Compound; Symmetry; Functional; Result
hcp Sc; P63/mmc; r2SCAN; "density of states within about 0.2 eV of the Fermi energy 1.934 states/eV per atom; average Fermi velocity 2.358 10⁵ m/s"
trigonal Al2CaSi2; P-3m1; PBEsol; "density of states within about 0.2 eV of the Fermi energy 0.145 states/eV per atom; Voigt–Reuss–Hill shear modulus 41.37 GPa; VRH-averaged elastic modulus E 102.4 GPa; c11 138.4 GPa; c12 47.01 GPa; c13 32.26 GPa"
hexagonal Co6WTi; P-6m2; PBE; density of states within about 0.2 eV of the Fermi energy 0.941 states/eV per atom
ZrTiSi; R3m; PBE; "density of states within about 0.2 eV of the Fermi energy 0.480 states/eV per atom; average Fermi velocity 2.366 10⁵ m/s"